r2SCAN0 gives rutile tin dioxide a maximum phonon frequency at Γ with the non-analytical term correction of 808 cm-1.
r2SCAN+D3 predicts that HgCl (I4/mmm) has a maximum phonon frequency at Γ with the non-analytical term correction of 279 cm-1.
Experimentally, KF (Fm-3m) has a zone-centre LO phonon of 330 cm⁻¹. HSE06+D3 gives KF (potassium fluoride) (Fm-3m) a maximum phonon frequency at Γ with the non-analytical term correction of 335 cm-1 and a LO phonon frequency at Γ of 335 cm-1.
PBE0 gives Rb2ZrF6 (P-3m1) a maximum phonon frequency at Γ with the non-analytical term correction of 579 cm-1.